Calculated properties

formula; symmetry; method; unit cell volume (Z = 4) [Å³]
MgNbRuNi; F-43m; LDA; 226.4